{"formula": "Cd6Se5Te", "sg": "R3", "xc": "DFT (LDA)", "volume of the conventional unit cell (hexagonal axes, Z = 3) [Å³]": 1016}
{"formula": "Sr3Cu2Sc2O5S2", "sg": "I4/mmm", "xc": "optB86b-vdW", "volume of the conventional unit cell (28 atoms) [Å³]": 426.2}
{"formula": "LaHfSbO6", "sg": "P-1", "xc": "r2SCAN+rVV10", "volume of the conventional unit cell [Å³]": 236.3, "number of atoms in the cell": 18}
{"formula": "ScTaPd2Sn2", "sg": "R3m", "xc": "BLYP", "volume of the conventional unit cell (hexagonal axes, Z = 3) [Å³]": 395.4}
{"formula": "Rb3TlAu6Se5", "sg": "P31m", "xc": "r2SCAN+rVV10", "volume of the conventional unit cell (Z = 1) [Å³]": 453.4}
{"formula": "MgPd9Zn2", "sg": "P4/mmm", "xc": "DFT (r2SCAN)", "volume of the conventional unit cell [Å³]": 176.9, "number of atoms in the cell": 12}
{"formula": "SrZrTe6", "sg": "Amm2", "xc": "vdW-DF-C09", "volume of the conventional unit cell (16 atoms) [Å³]": 477.5}
{"formula": "HfTiSnS6", "sg": "Cm", "xc": "r2SCAN+D3(BJ)", "volume of the conventional unit cell [Å³]": 389.8, "number of formula units Z": 2}
{"formula": "germania (GeO2)", "sg": "P21/c", "xc": "DFT (PBEsol)", "volume of the conventional unit cell [Å³]": 1265, "number of atoms in the cell": 72, "volume per atom [Å³]": 17.58}
{"formula": "Mg3O2(TeO3)", "sg": "P21", "xc": "r2SCAN+rVV10", "volume of the conventional unit cell [Å³]": 884.9, "number of atoms in the cell": 72, "volume per atom [Å³]": 12.29}
{"formula": "PdNi3Si4", "sg": "Pm", "xc": "MACE-MPA-0 (machine-learned potential)", "volume of the conventional unit cell [Å³]": 102.1, "number of formula units Z": 1}
{"formula": "Cd2Zn2SSe3", "sg": "R3m", "xc": "DFT (PBEsol)", "volume of the conventional unit cell (hexagonal axes) [Å³]": 585.0, "number of formula units Z": 3}
{"formula": "Sr4PSbI2", "sg": "P2/m", "xc": "PET-MAD-S 1.6 (machine-learned potential)", "volume of the conventional unit cell [Å³]": 298.6, "number of atoms in the cell": 8}
{"formula": "In2B2N2SbAs", "sg": "Cm", "xc": "hybrid DFT (HSE06)", "volume of the conventional unit cell (Z = 2) [Å³]": 254.7}
{"formula": "MgGeO2", "sg": "P4/nmm", "xc": "vdW-DF-cx", "volume of the conventional unit cell (8 atoms) [Å³]": 123.9}
{"formula": "NbMoTi2Si4", "sg": "Pmm2", "xc": "PET-MAD-S 1.6 (machine-learned potential)", "remark": "doubtful: it relaxed to a cell whose proportions differ from the given one's by over 8%", "volume of the conventional unit cell [Å³]": 119.1, "number of formula units Z": 1}
{"formula": "Hf4N5", "sg": "I4/m", "xc": "DFT (r2SCAN)", "volume of the conventional unit cell (Z = 2) [Å³]": 225.5, "volume per atom [Å³]": 12.53}
{"formula": "CoGe2", "sg": "I4/mcm", "xc": "hybrid DFT (HSE06)", "volume of the conventional unit cell [Å³]": 161.3, "number of formula units Z": 4}
{"formula": "A15 W3Si", "sg": "Pm-3n", "xc": "MS-PBEl", "volume of the conventional unit cell (8 atoms) [Å³]": 118.3, "volume per atom [Å³]": 14.79}
{"formula": "barium orthostannate (Ba2SnO4)", "sg": "I4/mmm", "xc": "MACE-MPA-0 (machine-learned potential)", "volume of the conventional unit cell [Å³]": 238.2, "number of atoms in the cell": 14}
{"formula": "tin monosulfide (SnS)", "sg": "P4/nmm", "xc": "DFT (LDA)", "volume of the conventional unit cell (4 atoms) [Å³]": 92.98}
{"formula": "NaFeS2", "sg": "I-42d", "xc": "DFT (r2SCAN)", "volume of the conventional unit cell [Å³]": 365.9, "number of formula units Z": 4}
{"formula": "AgCuZrTe3", "sg": "C2/m", "xc": "r2SCAN+rVV10", "volume of the conventional unit cell [Å³]": 637.2, "number of atoms in the cell": 24, "volume per atom [Å³]": 26.55}
{"formula": "CdZn4S3Te2", "sg": "R3m", "xc": "DFT (PBEsol)", "volume of the conventional unit cell (hexagonal axes) [Å³]": 709.9, "number of atoms in the cell": 30}
{"formula": "Na2CaGeCl6", "sg": "R3", "xc": "DFT (LDA)", "volume of the conventional unit cell (hexagonal axes, Z = 3) [Å³]": 713.6, "volume per atom [Å³]": 23.79}
{"formula": "GaSi5", "sg": "Cmc21", "xc": "DFT (r2SCAN)", "volume of the conventional unit cell (Z = 24) [Å³]": 2904}
{"formula": "Pb4SnSSe4", "sg": "I4/m", "xc": "PET-MAD-S 1.6 (machine-learned potential)", "volume of the conventional unit cell [Å³]": 572.6, "number of formula units Z": 2}
{"formula": "NbMoSe4", "sg": "Pm", "xc": "HSE06+D3(BJ)", "volume of the conventional unit cell (Z = 1) [Å³]": 115.5, "volume per atom [Å³]": 19.26}
{"formula": "Hf(HPO3)2", "sg": "P-3m1", "xc": "r2SCAN+rVV10", "volume of the conventional unit cell (11 atoms) [Å³]": 134.3, "volume per atom [Å³]": 12.21}
{"formula": "NbNi3Ga2", "sg": "P4/mmm", "xc": "DFT (r2SCAN)", "volume of the conventional unit cell (Z = 1) [Å³]": 75.66}
{"formula": "ZrTe5", "sg": "Cmcm", "xc": "PET-OMat-S+D3(BJ) (machine-learned potential)", "volume of the conventional unit cell [Å³]": 767.6, "number of atoms in the cell": 24, "volume per atom [Å³]": 31.98}
{"formula": "LiNdTi2O6", "sg": "Pmc21", "xc": "DFT (r2SCAN)", "volume of the conventional unit cell (20 atoms) [Å³]": 225.0}